First-principles data

[r²SCAN] Na5Ho4Si4O16F [I-4, No. 82]: largest EO figure of merit n³r = 1.63 pm/V, maximum electro-optic figure of merit n³r/ε (ε along the field) = 0.13 pm/V